DFT results

Rb2ZrF6 (rubidium hexafluorozirconate) [P-3m1], temperature: 300
functional: self-consistent phonons (a learned potential corrected by r2SCAN, on DFT's structure as the potential relaxed it when warm)
onset temperature of phonon stability (SCPH, ML potential corrected to r²SCAN): 0.0 K

LiAgBr2 [R-3m], temperature: 300
functional: self-consistent phonons (a learned potential corrected by r2SCAN, on DFT's structure as the potential relaxed it when warm)
onset temperature of phonon stability (SCPH, ML potential corrected to r²SCAN): 0.0 K

NaCd2SbTe [P-3m1], temperature: 600
functional: self-consistent phonons (a learned potential corrected by r2SCAN, on DFT's structure as the potential relaxed it when warm)
onset temperature of phonon stability (SCPH, ML potential corrected to r²SCAN): 0.0 K